Calculated properties

SevenNet-0 (machine-learned potential) run on orthorhombic ScMgAl [Imma] finished: volume of the unit cell (Z = 4) = 246.1 Å³
MACE-MPA-0 (machine-learned potential) run on monoclinic ordered W0.4Mo0.6 [C2/m] finished: volume of the unit cell (10 atoms) = 158.2 Å³
DFT-r2SCAN run on tetragonal GeSnC [I41md] finished: volume of the unit cell (Z = 4) = 221.8 Å³
DFT-PBEsol run on tetragonal Zr2CN [P4/mmm] finished: volume of the unit cell = 49.10 Å³, number of atoms in the cell = 4
DFT-PBEsol run on tetragonal IrNiCuAl [P4mm] finished: volume of the unit cell (Z = 1) = 49.00 Å³
DFT-PBEsol run on orthorhombic PdPt4Ag3 [Amm2] finished: volume of the unit cell = 247.0 Å³, number of formula units Z = 2
DFT-PBEsol run on rhombohedral Mn3Ge4S3Se4 [R3m] (remark: not the ground state) finished: volume of the unit cell (hexagonal axes, 42 atoms) = 804.4 Å³, volume per atom = 19.15 Å³
DFT-PBEsol run on orthorhombic BaAgInSn2 [Imm2] finished: volume of the unit cell = 277.4 Å³, number of formula units Z = 2
r²SCAN+rVV10 run on AgZn2InS4 [I-4] finished: volume of the unit cell = 345.3 Å³, number of formula units Z = 2
DFT-PBEsol run on monoclinic MgCu2In2S5 [Cm] finished: volume of the unit cell (Z = 2) = 422.3 Å³
rev-vdW-DF2 run on HfTaTe4 [P2/m] finished: volume of the unit cell (Z = 1) = 168.0 Å³, volume per atom = 27.99 Å³
DFT-r2SCAN run on monoclinic In3AlGaP2As3 [Pm] finished: volume of the unit cell = 501.5 Å³, number of formula units Z = 2
DFT-PBEsol run on orthorhombic PbGeSi4 [Imm2] finished: volume of the unit cell = 278.2 Å³, number of atoms in the cell = 12, volume per atom = 23.18 Å³
DFT-r2SCAN run on monoclinic Ca3Mg2As2S2 [C2/m] finished: volume of the unit cell = 427.7 Å³, number of formula units Z = 2
r²SCAN+rVV10 run on trigonal Sr2ThAs2Te [P-3m1] finished: volume of the unit cell (6 atoms) = 189.1 Å³, volume per atom = 31.51 Å³
rev-vdW-DF2 run on monoclinic SnGeS2Se2 [Pm] finished: volume of the unit cell = 137.9 Å³, number of formula units Z = 1
PET-OMAD-S (machine-learned potential) run on tetragonal Rb2TaSBr5 [I4mm] finished: volume of the unit cell (18 atoms) = 563.6 Å³
MACE-MPA-0 (machine-learned potential) run on rhombohedral CsHgAs3O6 [R3] finished: volume of the unit cell (hexagonal axes) = 710.1 Å³, number of atoms in the cell = 33
SevenNet-0 (machine-learned potential) run on tetragonal La10Ag8LiZn [I4/mmm] finished: volume of the unit cell (Z = 2) = 1125 Å³
r²SCAN+rVV10 run on monoclinic CsPb2BiBr8 [P2/m] finished: volume of the unit cell (Z = 1) = 459.4 Å³
DFT-r2SCAN run on tetragonal K5Ba5Cu12Te20 [P4mm] finished: volume of the unit cell (42 atoms) = 1209 Å³, volume per atom = 28.78 Å³
r²SCAN+D3(BJ) run on GaSnTe [C2/m] finished: volume of the unit cell (12 atoms) = 386.5 Å³
r²SCAN+rVV10 run on monoclinic Na4RuPtSb4 [C2/m] finished: volume of the unit cell (Z = 2) = 496.9 Å³
DFT-PBEsol run on trigonal Mn3ZnSeTe3 [P3m1] finished: volume of the unit cell (Z = 1) = 226.5 Å³